Calculated properties

the interface of Si1−xGex (x = 0.6875) with Si0.53125Ge0.34375Sn0.125, strained to Ge (001) was studied in HSE06 with spin–orbit coupling, where its calculated E_g(Si0.3125Ge0.6875) equals 0.753 eV.